We ran G0W0 with spin-orbit coupling on Cd4Te2SeS [I-4] and found that its computed band gap is 1.59 eV.
When AlTiNbO₆ [P4₂nm] is calculated with HSE06, the computed band gap is 3.58 eV.
We ran r2SCAN on Sc₃RhPtGa₃Ge [P6̄] and found that its plasma frequency is 3.49 eV, its rms Fermi velocity is 4.51 ×10⁵ m/s, its resistivity times mean free path is 18.8 ×10⁻¹⁶ Ω m², its lowest plasma frequency is 2.76 eV, its highest plasma frequency is 4.62 eV and its resistivity times mean free path along best axis is 10.3 ×10⁻¹⁶ Ω m².
We ran r2SCAN on Ti₂MnPd₉ [P4/mmm] and found that its resistivity times mean free path along worst axis is 28.5 ×10⁻¹⁶ Ω m² and its spin polarisation of current is 12 %.
We ran PBEsol on Pd2CuSn4 [R-3m] (+1.6% biaxial strain in the (10-10) plane) and found that its lowest optical phonon at the zone centre (negative if imaginary) is 51.77 cm⁻¹.
We ran r2SCAN on La3Y2Ag3 [Immm] and found that its mean Bader charge (La) is 1.16 e, its mean Bader charge (Y) is 0.63 e and its mean Bader charge (Ag) is -1.51 e.
We ran r²SCAN+rVV10 on FrLaMnTe3 [Cmcm] and found that its energy above hull is 9 meV/atom, its density is 5.57 g/cm³ and its formation energy with spin-orbit coupling is -1.354 eV/atom.
We ran r²SCAN+rVV10 on Zr-terminated SrZrO₃(010) covered by Pt₃Sn(111) and found that its spacing is 2.27 Å.
When I on Se's site in Rb3GePSe7 [P-1] (site 2i at 0.47 0.48 0.7) is calculated with r²SCAN+rVV10 with HSE06 band edges, the transition level above valence band (+1/0) is 1.03 eV, the transition level below conduction band (+1/0) is 1.47 eV, the transition level above valence band (0/-1) is 1.34 eV and the transition level below conduction band (0/-1) is 1.16 eV.
We ran r²SCAN+rVV10 on CI3F [Pnma] (at 4.5 GPa) and found that its volume is 25.4 Å³/atom.
When Nb 3d in sigma-Nb₂Pt (reference: niobium, in space group 229) is calculated with r2SCAN, the binding energy from the Fermi level is 203.02 eV, the binding energy shift is 0.72 eV, the initial state part of the shift is 0.77 eV and the screening part of the shift is -0.05 eV.
When RbK₃Pa₂Se₆ [C2/m] is calculated with r²SCAN+rVV10, the computed least direct gap is 0.75 eV and the computed band gap with spin-orbit coupling is 0.59 eV.
We ran strained cells' stresses (r²SCAN) on tetragonal CsN3 [I4/mcm] (temperature: 600, bands: hse06, carriers: holes, doping: 19) and found that its longitudinal modulus, as AMSET was given it is 26 GPa.
When the (112̄0) surface plane of K₆MgO₄ [P6₃mc] (top layer K, then KO) is calculated with r2SCAN (remark: The ionisation energy lies outside the usual range, so it may be wrong), the surface energy is 0.35 J/m2.
We ran r2SCAN on ZrPd₁₅In₄ [P4/mmm] and found that its mean interband ε2 from 800 to 2500 nm is 34.
We ran PBEsol on ordered HgS₀.₆Se₀.₄ [R3m] (remark: metallic, and in good metals electrons carry most of the heat; the lattice part leaves out scattering by electrons, so may be too high) and found that its lowest optical phonon at the zone centre (negative if imaginary) is 18.02 cm⁻¹, its mean lattice thermal conductivity at 300 K is 0.752 W/(m K), its lattice thermal conductivity across the c axis at 300 K is 0.816 W/(m K) and its mean lattice thermal conductivity at 300 K with a single isotope of each element is 0.754 W/(m K).